Task: estimate the r2SCAN result for AlAu (No. 164) (2 + 2 superlattice).
Answer: volume per atom 16.9 Å³ per atom

Q: What does HSE06 give for CoAu₃ (No. 221) (remark: not the ground state)?
A: The incompressibility is 144 GPa.

Task: estimate the r2SCAN result for K₂BeGeCl₆ (No. 146).
Answer: calculated electronic band gap 4.62 eV

Q: What does r2SCAN give for Sr₄Pd₂Au (No. 8)?
A: The shear modulus is 16.1 GPa, the modulus of elasticity in tension is 41.5 GPa, the Poisson's ratio ν is 0.29, the crystal density is 5.66 g/cm³, the bulk modulus (K) is 32.8 GPa and the universal anisotropy is 0.39.